AM05 predicts that Al6CuRu2 in C2/m (2.5 GPa) has a calculated energy gap of 0.0 eV.
PBEsol gives Ir4Rh in C2/m an electronic DOS in a window of about ±0.4 eV centered on the Fermi energy of 0.994 states/eV per atom.